Calculations on TlFeVSe$_3$ in P2$_1$/m with r2SCAN yield an average Bader charge of Tl of 0.59 e, an average Bader charge of Fe of 0.79 e, an average Bader charge of V of 1.32 e and an average Bader charge of Se of -0.90 e.
With r2SCAN+rVV10, we obtain for Cs$_2$MgPu$_2$Se$_6$ in C2/m an average Bader charge of Cs of 0.80 e, an average Bader charge of Mg of 1.69 e, an average Bader charge of Pu of 1.84 e and an average Bader charge of Se of -1.16 e.
Calculations on Pd$_3$Ag$_3$Au$_2$ in Immm with r2SCAN yield an average Bader charge of Pd of -0.09 e, an average Bader charge of Ag of 0.17 e and an average Bader charge of Au of -0.12 e.
Calculations on Sr2Pd4CuSn3 in P-4m2 with r2SCAN yield an average Bader charge of Sr of 1.43 e, an average Bader charge of Pd of -0.83 e, an average Bader charge of Cu of -0.04 e and an average Bader charge of Sn of 0.17 e.
Calculations on WPd$_3$Pt$_{12}$ in P4/mmm with r2SCAN yield an average Bader charge of W of 1.48 e, an average Bader charge of Pd of 0.16 e and an average Bader charge of Pt of -0.16 e.
Calculations on YbPdF$_6$ in R-3 with r2SCAN yield an average Bader charge of Yb of 2.33 e, an average Bader charge of Pd of 1.70 e and an average Bader charge of F of -0.67 e.
With r2SCAN, we obtain for ZnRu$_2$O$_6$ in P321 an average Bader charge of Zn of 1.45 e, an average Bader charge of Ru of 2.12 e and an average Bader charge of O of -0.95 e.
With r2SCAN, we obtain for Ni5AlP in P4/mmm an average Bader charge of Ni of -0.34 e, an average Bader charge of Al of 2.02 e and an average Bader charge of P of -0.34 e.
With r2SCAN+U, we obtain for KBaMnO$_4$ in Pnma an average Bader charge of K of 0.86 e, an average Bader charge of Ba of 1.64 e, an average Bader charge of Mn of 1.93 e and an average Bader charge of O of -1.11 e.
Calculations on La8CoRhIr2 in P2/m with r2SCAN yield an average Bader charge of La of 1.05 e, an average Bader charge of Co of -1.84 e, an average Bader charge of Rh of -2.07 e and an average Bader charge of Ir of -2.25 e.
Calculations on Tl$_3$Mg$_2$VF$_9$ in P-3m1 with r2SCAN+U yield an average Bader charge of Tl of 0.87 e, an average Bader charge of Mg of 1.80 e, an average Bader charge of V of 1.63 e and an average Bader charge of F of -0.87 e.
With r2SCAN, we obtain for LaPtGa$_2$Al in Imm2 an average Bader charge of La of 1.55 e, an average Bader charge of Pt of -2.28 e, an average Bader charge of Ga of -0.33 e and an average Bader charge of Al of 1.40 e.
With r2SCAN, we obtain for Ni$_3$Pt$_4$Ga$_2$ in C2/m an average Bader charge of Ni of 0.26 e, an average Bader charge of Pt of -0.62 e and an average Bader charge of Ga of 0.84 e.
Calculations on LiMnTiO$_4$ in C2/c with r2SCAN+U yield an average Bader charge of Li of 0.91 e, an average Bader charge of Mn of 1.81 e, an average Bader charge of Ti of 2.36 e and an average Bader charge of O of -1.27 e.
Calculations on BaNiCuZn in R3m with r2SCAN yield an average Bader charge of Ba of 1.14 e, an average Bader charge of Ni of -0.57 e, an average Bader charge of Cu of -0.44 e and an average Bader charge of Zn of -0.13 e.
With r2SCAN, we obtain for LaY$_2$Pd in Cmcm an average Bader charge of La of 0.59 e, an average Bader charge of Y of 0.91 e and an average Bader charge of Pd of -2.41 e.
With r2SCAN+U+rVV10, we obtain for molybdenum tetrafluoride in P1 an average Bader charge of Mo of 2.62 e and an average Bader charge of F of -0.66 e.
With r2SCAN, we obtain for LiPdAu$_2$O$_4$ in C2/m an average Bader charge of Li of 0.90 e, an average Bader charge of Pd of 1.49 e, an average Bader charge of Au of 0.62 e and an average Bader charge of O of -0.91 e.
Calculations on La$_2$AuGaAl$_6$ in P4mm with r2SCAN yield an average Bader charge of La of 1.42 e, an average Bader charge of Au of -3.06 e, an average Bader charge of Ga of -2.04 e and an average Bader charge of Al of 0.38 e.
With r2SCAN, we obtain for Sr2Au3Al4Ge in P-4m2 an average Bader charge of Sr of 1.39 e, an average Bader charge of Au of -2.50 e, an average Bader charge of Al of 1.50 e and an average Bader charge of Ge of -1.30 e.
Calculations on Ag2V3SbS6 in Amm2 with r2SCAN yield an average Bader charge of Ag of 0.26 e, an average Bader charge of V of 1.44 e, an average Bader charge of Sb of 0.31 e and an average Bader charge of S of -0.86 e.
Calculations on CaZn4 in I4/mmm with r2SCAN yield an average Bader charge of Ca of 1.32 e and an average Bader charge of Zn of -0.33 e.
Calculations on NaLiPaTe3 in Cmcm with r2SCAN+rVV10 yield an average Bader charge of Na of 0.88 e, an average Bader charge of Li of 0.86 e, an average Bader charge of Pa of 1.90 e and an average Bader charge of Te of -1.21 e.
Calculations on BaPd$_2$In in Pmmn with r2SCAN yield an average Bader charge of Ba of 1.28 e, an average Bader charge of Pd of -0.76 e and an average Bader charge of In of 0.23 e.
Calculations on CsKLiCl$_3$ in Cmcm with r2SCAN+rVV10 yield an average Bader charge of Cs of 0.87 e, an average Bader charge of K of 0.84 e, an average Bader charge of Li of 0.90 e and an average Bader charge of Cl of -0.87 e.
Calculations on FrSr2Ta3O10 in P4/mmm, no. 123 with r2SCAN yield an average Bader charge of Fr of 0.91 e, an average Bader charge of Sr of 1.64 e, an average Bader charge of Ta of 2.97 e and an average Bader charge of O of -1.31 e.
Calculations on Ca2SiO3Cl2 in I4/m with r2SCAN yield an average Bader charge of Ca of 1.64 e, an average Bader charge of Si of 3.33 e, an average Bader charge of O of -1.66 e and an average Bader charge of Cl of -0.82 e.
With r2SCAN, we obtain for CaZr$_2$Pd$_3$ in P4/mmm an average Bader charge of Ca of 1.34 e, an average Bader charge of Zr of 1.64 e and an average Bader charge of Pd of -1.54 e.
With r2SCAN+rVV10, we obtain for Ba$_2$LaGaSe$_5$ in P-1 an average Bader charge of Ba of 1.48 e, an average Bader charge of La of 1.84 e, an average Bader charge of Ga of 1.00 e and an average Bader charge of Se of -1.16 e.
Calculations on La$_2$Zn$_3$Ga$_4$Al in P-4m2 with r2SCAN yield an average Bader charge of La of 1.44 e, an average Bader charge of Zn of -0.31 e, an average Bader charge of Ga of -0.75 e and an average Bader charge of Al of 1.03 e.
With r2SCAN, we obtain for La$_2$MgRh$_4$Sb$_3$ in P-4m2 an average Bader charge of La of 1.57 e, an average Bader charge of Mg of 1.52 e, an average Bader charge of Rh of -1.05 e and an average Bader charge of Sb of -0.16 e.
Calculations on nickel aluminate in Cm with r2SCAN+U yield an average Bader charge of Ni of 1.31 e, an average Bader charge of Al of 2.58 e and an average Bader charge of O of -1.61 e.